DFT results

r2SCAN+rVV10 gives BiAg3Te4 [C2/m, monoclinic] a volume of the unit cell of 933.1 Å³, a number of atoms in the cell of 32 and a volume per atom of 29.16 Å³.
DFT-PBEsol gives Ga4PAs3 [Amm2, orthorhombic] a volume of the unit cell of 352.0 Å³, a number of formula units Z of 2 and a volume per atom of 22.00 Å³.
HSE03+SOC predicts that Cu2TaMg [Pmmm, orthorhombic] has a volume of the unit cell (4 atoms) of 60.71 Å³.
DFT (r2SCAN) predicts that Mg2Zn3STe4 [R3m, rhombohedral] has a volume of the unit cell (hexagonal axes) of 857.3 Å³ and a number of atoms in the cell of 30.
DFT-PBEsol gives shandite-type Tl2Pd3S2 a volume of the unit cell (hexagonal axes, Z = 3) of 407.1 Å³.
DFT (r2SCAN) gives Fe3CoO6 [Pna21, orthorhombic] a volume of the unit cell of 403.2 Å³ and a number of atoms in the cell of 40.
DFT-PBEsol gives RhPtAl2 [Pmmm] a volume of the unit cell of 54.89 Å³, a number of atoms in the cell of 4 and a volume per atom of 13.72 Å³.
DFT (LDA) predicts that GaAlIn2NSb3 [Pmm2, orthorhombic] has a volume of the unit cell of 202.8 Å³, a number of atoms in the cell of 8 and a volume per atom of 25.35 Å³.
DFT (r2SCAN) predicts that MgNb2O6 [Pbcn] has a volume of the unit cell (36 atoms) of 408.6 Å³.
DFT-PBEsol gives Zn2CdMgO4 [Pmm2, orthorhombic] a volume of the unit cell of 101.9 Å³ and a number of formula units Z of 1.
DFT (r2SCAN) predicts that SiZr3O8 [Pmmm, orthorhombic] has a volume of the unit cell of 123.0 Å³ and a number of formula units Z of 1.
r2SCAN+rVV10 predicts that Ba3BO3P [P63/mmc, hexagonal] has a volume of the unit cell of 352.6 Å³, a number of formula units Z of 2 and a volume per atom of 22.04 Å³.
DFT (r2SCAN) predicts that Fe5CuN4 [Cmc21, orthorhombic] has a volume of the unit cell of 883.2 Å³ and a number of atoms in the cell of 80.
PET-OMat-S (machine-learned potential) predicts that LuCaTeSe [R3m, rhombohedral] has a volume of the unit cell (hexagonal axes) of 321.7 Å³, a number of formula units Z of 3 and a volume per atom of 26.81 Å³.
DFT-PBEsol gives Al4AsP3 [Pm-3m, cubic] a volume of the unit cell of 131.9 Å³ and a number of formula units Z of 1.
DFT (r2SCAN) predicts that SnTi3 [Pm-3m, cubic] has a volume of the unit cell (4 atoms) of 71.89 Å³.
CHGNet 0.3.0 (machine-learned potential) gives tetragonal sodium tantalum oxide [P4/mbm, tetragonal] a volume of the unit cell (10 atoms) of 123.0 Å³.
rev-vdW-DF2 predicts that HfReSi [P-62m] has a volume of the unit cell (Z = 3) of 141.3 Å³ and a volume per atom of 15.70 Å³.
vdW-DF-C09 gives Ge2S3Se [P3m1, trigonal] a volume of the unit cell (6 atoms) of 121.8 Å³.
DFT-PBE predicts that BN [F-43m] has a volume of the unit cell (Z = 4) of 47.60 Å³.
optB86b-vdW predicts that SnTe2 [P-3m1] has a volume of the unit cell of 93.42 Å³, a number of formula units Z of 1 and a volume per atom of 31.14 Å³.
DFT-PBE predicts that SnPbLa2Se6 [I4/m, tetragonal] has a volume of the unit cell of 597.8 Å³ and a number of formula units Z of 2.
r2SCAN+SOC predicts that NbHfN [Pmn21, orthorhombic] has a volume of the unit cell of 85.68 Å³ and a number of formula units Z of 2.
DFT-PBE gives GaBeRu2NdGe [P4mm, tetragonal] a volume of the unit cell of 101.9 Å³ and a number of atoms in the cell of 6.